wurtzite-stannite Cu₂MnS₄Si by r2SCAN → Cu root mean square displacement (1D RMSD) at 0 K 0.053 Å, Mn root mean square displacement (1D RMSD) at 0 K 0.052 Å, Si root mean square displacement (1D RMSD) at 0 K 0.048 Å, S root mean square displacement (1D RMSD) at 0 K 0.050 Å
AsNSr₂Zn (space group No. 11) by r2SCAN → Sr root mean square displacement (1D RMSD) at 0 K 0.042 Å, Zn root mean square displacement (1D RMSD) at 0 K 0.044 Å, As root mean square displacement (1D RMSD) at 0 K 0.044 Å, N root mean square displacement (1D RMSD) at 0 K 0.062 Å
EuKS₄Si (space group No. 4) by r2SCAN → K root mean square displacement (1D RMSD) at 0 K 0.073 Å, Eu root mean square displacement (1D RMSD) at 0 K 0.039 Å, Si root mean square displacement (1D RMSD) at 0 K 0.051 Å, S root mean square displacement (1D RMSD) at 0 K 0.058 Å
Co₃Fe₂ (space group No. 139) by r2SCAN → Fe root mean square displacement (1D RMSD) at 0 K 0.037 Å, Co root mean square displacement (1D RMSD) at 0 K 0.037 Å
NbSe2Cl2 (space group P-1) by r2SCAN+rVV10 → Nb root mean square displacement (1D RMSD) at 0 K 0.035 Å, Se root mean square displacement (1D RMSD) at 0 K 0.044 Å, Cl root mean square displacement (1D RMSD) at 0 K 0.054 Å
S₆V₅ (space group No. 163) by r2SCAN → V root mean square displacement (1D RMSD) at 0 K 0.043 Å, S root mean square displacement (1D RMSD) at 0 K 0.046 Å
FeGaO₆Ru (space group No. 163) by r2SCAN+U → Fe root mean square displacement (1D RMSD) at 0 K 0.042 Å, Ga root mean square displacement (1D RMSD) at 0 K 0.038 Å, Ru root mean square displacement (1D RMSD) at 0 K 0.030 Å, O root mean square displacement (1D RMSD) at 0 K 0.053 Å
N₆Sr₃UZr₂ (space group No. 12) by r2SCAN → Sr root mean square displacement (1D RMSD) at 0 K 0.037 Å, U root mean square displacement (1D RMSD) at 0 K 0.024 Å, Zr root mean square displacement (1D RMSD) at 0 K 0.034 Å, N root mean square displacement (1D RMSD) at 0 K 0.057 Å
Bi₂Hf₃Ni₄Sb₂ (space group No. 121) by r2SCAN → Hf root mean square displacement (1D RMSD) at 0 K 0.029 Å, Ni root mean square displacement (1D RMSD) at 0 K 0.040 Å, Bi root mean square displacement (1D RMSD) at 0 K 0.030 Å, Sb root mean square displacement (1D RMSD) at 0 K 0.033 Å
CrF₅Rb₂ (space group No. 62) by r2SCAN+U → Rb root mean square displacement (1D RMSD) at 0 K 0.050 Å, Cr root mean square displacement (1D RMSD) at 0 K 0.041 Å, F root mean square displacement (1D RMSD) at 0 K 0.068 Å
Gd₂O₃ (space group No. 206) by r2SCAN → Gd root mean square displacement (1D RMSD) at 0 K 0.030 Å, O root mean square displacement (1D RMSD) at 0 K 0.056 Å
PdY (space group No. 63) by r2SCAN → Y root mean square displacement (1D RMSD) at 0 K 0.041 Å, Pd root mean square displacement (1D RMSD) at 0 K 0.043 Å
Er₂O₄SSi (space group No. 64) by r2SCAN → Er root mean square displacement (1D RMSD) at 0 K 0.031 Å, Si root mean square displacement (1D RMSD) at 0 K 0.039 Å, O root mean square displacement (1D RMSD) at 0 K 0.055 Å, S root mean square displacement (1D RMSD) at 0 K 0.048 Å
inverse perovskite Ba₃GeO (space group No. 62) by r2SCAN+rVV10 → Ba root mean square displacement (1D RMSD) at 0 K 0.044 Å, Ge root mean square displacement (1D RMSD) at 0 K 0.051 Å, O root mean square displacement (1D RMSD) at 0 K 0.069 Å
Ga₃Tb (space group No. 194) by r2SCAN → Tb root mean square displacement (1D RMSD) at 0 K 0.034 Å, Ga root mean square displacement (1D RMSD) at 0 K 0.044 Å
MnNa₂S₄Ti (space group No. 10) by r2SCAN → Na root mean square displacement (1D RMSD) at 0 K 0.069 Å, Mn root mean square displacement (1D RMSD) at 0 K 0.050 Å, Ti root mean square displacement (1D RMSD) at 0 K 0.051 Å, S root mean square displacement (1D RMSD) at 0 K 0.052 Å
Ga₄O₈Ti (space group No. 12) by r2SCAN → Ga root mean square displacement (1D RMSD) at 0 K 0.036 Å, Ti root mean square displacement (1D RMSD) at 0 K 0.042 Å, O root mean square displacement (1D RMSD) at 0 K 0.053 Å
ScCo2Si2 (space group I4/mmm) by r2SCAN → Sc root mean square displacement (1D RMSD) at 0 K 0.046 Å, Co root mean square displacement (1D RMSD) at 0 K 0.037 Å, Si root mean square displacement (1D RMSD) at 0 K 0.044 Å
L12 NbZn₃ (space group No. 221) by r2SCAN → Nb root mean square displacement (1D RMSD) at 0 K 0.033 Å, Zn root mean square displacement (1D RMSD) at 0 K 0.042 Å
Ca3AlSb3 (space group Pnma) by r2SCAN+rVV10 → Ca root mean square displacement (1D RMSD) at 0 K 0.055 Å, Al root mean square displacement (1D RMSD) at 0 K 0.055 Å, Sb root mean square displacement (1D RMSD) at 0 K 0.040 Å
1H-AlCaSi (space group No. 187) by r2SCAN → Ca root mean square displacement (1D RMSD) at 0 K 0.054 Å, Al root mean square displacement (1D RMSD) at 0 K 0.062 Å, Si root mean square displacement (1D RMSD) at 0 K 0.056 Å
Al₂BaTe₄ (space group No. 125) by r2SCAN+rVV10 → Ba root mean square displacement (1D RMSD) at 0 K 0.044 Å, Al root mean square displacement (1D RMSD) at 0 K 0.055 Å, Te root mean square displacement (1D RMSD) at 0 K 0.042 Å
MgCoCr4O8 (space group F-43m) by r2SCAN+U → Mg root mean square displacement (1D RMSD) at 0 K 0.048 Å, Co root mean square displacement (1D RMSD) at 0 K 0.039 Å, Cr root mean square displacement (1D RMSD) at 0 K 0.035 Å, O root mean square displacement (1D RMSD) at 0 K 0.050 Å
Er3Cu3Sb4 (space group I-43d) by r2SCAN → Er root mean square displacement (1D RMSD) at 0 K 0.036 Å, Cu root mean square displacement (1D RMSD) at 0 K 0.044 Å, Sb root mean square displacement (1D RMSD) at 0 K 0.035 Å
CCr₂Ga (space group No. 194) by r2SCAN → Cr root mean square displacement (1D RMSD) at 0 K 0.038 Å, Ga root mean square displacement (1D RMSD) at 0 K 0.043 Å, C root mean square displacement (1D RMSD) at 0 K 0.051 Å
C15 Ni₂Y by r2SCAN → Y root mean square displacement (1D RMSD) at 0 K 0.041 Å, Ni root mean square displacement (1D RMSD) at 0 K 0.043 Å
GdP5 (space group P21/m) by r2SCAN → Gd root mean square displacement (1D RMSD) at 0 K 0.035 Å, P root mean square displacement (1D RMSD) at 0 K 0.049 Å
GeSc₃Se₂ (space group No. 71) by r2SCAN → Sc root mean square displacement (1D RMSD) at 0 K 0.047 Å, Ge root mean square displacement (1D RMSD) at 0 K 0.039 Å, Se root mean square displacement (1D RMSD) at 0 K 0.040 Å
molysite (Cl₃Fe) (space group No. 148) by r2SCAN+U+rVV10 → Fe root mean square displacement (1D RMSD) at 0 K 0.049 Å, Cl root mean square displacement (1D RMSD) at 0 K 0.058 Å
rhombohedral CsGeCl3 (space group R3m) by r2SCAN+rVV10 → Cs root mean square displacement (1D RMSD) at 0 K 0.058 Å, Ge root mean square displacement (1D RMSD) at 0 K 0.049 Å, Cl root mean square displacement (1D RMSD) at 0 K 0.075 Å
RbKZn2Sb2 (space group P-3m1) by r2SCAN+rVV10 → Rb root mean square displacement (1D RMSD) at 0 K 0.055 Å, K root mean square displacement (1D RMSD) at 0 K 0.065 Å, Zn root mean square displacement (1D RMSD) at 0 K 0.049 Å, Sb root mean square displacement (1D RMSD) at 0 K 0.044 Å
AuH₄Rb (space group No. 15) by r2SCAN → Rb root mean square displacement (1D RMSD) at 0 K 0.060 Å, Au root mean square displacement (1D RMSD) at 0 K 0.048 Å, H root mean square displacement (1D RMSD) at 0 K 0.168 Å